Computed values

r2SCAN predicts that V3PdAu (I4mm) has a total spin moment of 0.00 μB/formula unit.

vdW-DF2 predicts that inverse Heusler CoFe2Si has a total spin moment of 4.95 μB per formula unit.

BEEF-vdW predicts that CuNi3 (R-3m) has a magnetic moment of 1.50 μB/formula unit.

r2SCAN+rVV10 gives Au2InAlTe4 (I-4) a total magnetic moment of 0.00 μB per formula unit.

MGGAC gives Au4FeV (Cmmm) (remark: another spin order may be lower) a magnetic moment of 2.38 μB/formula unit.

r2SCAN gives Mg2ZnZr (Pmmm) a magnetic moment per formula unit of 0.00 μB.

r2SCAN predicts that GaMnNiRh (Pmmm) (remark: another spin order may be lower) has a magnetic moment of 4.75 μB/formula unit.

r2SCAN gives AgCuO2 (C2/m) a total spin moment of 0.00 μB per formula unit.